DFT results

perovskite KNiF3; RPBE; unit cell volume: 70.40 Å³; number of atoms in the cell: 5
Li2Pt3SN8 (space group No. 166); PET-MAD-S 1.6 (machine-learned potential); unit cell volume (hexagonal axes, Z = 3): 451.0 Å³